Simulation summary

Q: What does r²SCAN give for Sc₂PbH₂ (#194)?
A: The unit cell volume is 152.4 Å³ and the number of formula units Z is 2.

Task: estimate the MACE-MPA-0 (machine-learned potential) result for Co₂PtNiSi₄ (#6).
Answer: volume of the conventional unit cell 101.3 Å³ and number of formula units Z 1

Q: What does r²SCAN+U give for perovskite KUO₃?
A: The cell volume (Z = 1) is 79.95 Å³.

Q: What does HSE give for CsRbVF2Br4 (I-4m2)?
A: The cell volume V is 593.8 Å³ and the number of formula units Z is 2.

Q: What does r²SCAN give for Pb₂SnSTeSe (#5)?
A: The cell volume (Z = 2) is 358.9 Å³.

Q: What does r²SCAN+D4 give for Sr₂OBrI (#12)?
A: The volume of the conventional unit cell (Z = 4) is 655.4 Å³.

Task: estimate the optB88-vdW result for monoclinic KLuW.
Answer: volume of the unit cell 625.0 Å³ and number of formula units Z 4

Task: estimate the GGA-PBE result for SrBiFeMnO₆ (#146).
Answer: volume of the conventional unit cell (hexagonal axes) 361.9 Å³, number of atoms in the cell 30 and volume per atom 12.06 Å³

Task: estimate the r²SCAN result for Ni2BeP (Fm-3m).
Answer: unit cell volume 154.2 Å³, number of atoms in the cell 16 and volume per atom 9.640 Å³

Q: What does DFT-LDA give for ordered Mo₀.₅W₀.₅O₂ (#113)?
A: The unit-cell volume is 130.1 Å³, the number of atoms in the cell is 12 and the volume per atom is 10.84 Å³.

Task: estimate the PET-OMat-S (machine-learned potential) result for IrNi3Si2 (P-3m1).
Answer: conventional cell volume 69.76 Å³ and number of formula units Z 1

Q: What does r²SCAN give for Ge (germanium) (#63)?
A: The volume of the unit cell (4 atoms) is 77.10 Å³.